| Crystal | Symmetry | Functional | Remark | Net moment per formula unit [μB] |
|---|---|---|---|---|
| KAu (potassium auride) | No. 62 | DFT-PBE | - | 0.00 |
| CoMnO4H | No. 10 | DFT-PBE | - | 0.00 |
| Tl2KVF6 | No. 225 | DFT (r2SCAN) | another spin order may be lower | 2.0 |
| BiCdO2I | No. 99 | r²SCAN+D4 | - | 0.00 |
| BeSc2CS2 | No. 160 | r²SCAN+rVV10 | - | 0.00 |
| PbS (lead monosulfide) | No. 63 | optB86b-vdW | - | 0.00 |
| Co2Mn3O8 | P63mc | r²SCAN+U | - | 3.00 |
| LiBe2AlS4 | No. 31 | DFT-PBE | - | 0.00 |